First-principles data

[r²SCAN] Pd3Ni2AgIn2 (space group R3m): calculated VBM–CBM gap = 0.0 eV
[r2SCAN+rVV10] C15H12BrClN2O3 (space group Cc): calculated VBM–CBM gap = 2.5 eV
[SCAN] MgZnS2 (space group P-4m2): calculated VBM–CBM gap = 3.2 eV
[HSE] PdNi2InSb (space group P3m1), under 7.5 GPa: calculated VBM–CBM gap = 0.0 eV
[GW (G₀W₀@HSE06)] In5AlGa2PAs7 (space group Pm), -4.5% equibiaxial strain in (100), other strain components zero: calculated VBM–CBM gap = 1.2 eV
[HSE] Ba2MoWO8 (space group I-4), 1/1 superlattice: calculated VBM–CBM gap = 5.8 eV
[HISS] TaPd2 (space group Immm), -0.75% uniaxial strain parallel to [001] (remark: doubtful: it relaxed to a cell whose proportions differ from the given one's by over 8%): calculated VBM–CBM gap = 0.0 eV
[HSE] Na6AlF12 (space group R-3): calculated VBM–CBM gap = 3.0 eV